Calculated properties

When CuFe13Pr6 (I4/mcm, tetragonal) is calculated with r2SCAN (remark: 4f moments left out), the magnetic moment per formula unit is 31.45 μB.
We ran SCAN on Co2In3 (P-3m1, trigonal) (remark: another spin order may be lower) and found that its magnetic moment per formula unit is 2.33 μB.
When L12 CrPt3 (Pm-3m) is calculated with HSE06, the magnetic moment per formula unit is 2.62 μB.
When As4Cd2SiSn (I-4, tetragonal) is calculated with r2SCAN+rVV10, the magnetic moment per formula unit is 0.00 μB.
We ran r2SCAN on AgHf8Ni3 (P4/mmm, tetragonal) and found that its magnetic moment per formula unit is 0.00 μB.
We ran r2SCAN on B2CsO6Ta (Pmn2_1, orthorhombic) and found that its magnetic moment per formula unit is 0.00 μB.
We ran r2SCAN on O3OsPb (P-1, triclinic) and found that its magnetic moment per formula unit is 0.00 μB.
When LiTi3CN3 (Pm-3m) is calculated with r2SCAN, the magnetic moment per formula unit is 0.00 μB.
When In2Se3 (indium sesquiselenide) (Cm, monoclinic) is calculated with r2SCAN, the magnetic moment per formula unit is 0.00 μB.
We ran PBEsol on LuMn2O6Sc (P-3m1, trigonal) (remark: another spin order may be lower) and found that its magnetic moment per formula unit is 7.68 μB.
We ran r2SCAN on Cl4FNa2Ti (P4/mmm, tetragonal) (remark: another spin order may be lower) and found that its magnetic moment per formula unit is 1.00 μB.
We ran r2SCAN on SrZnSi (I41md) and found that its magnetic moment per formula unit is 0.00 μB.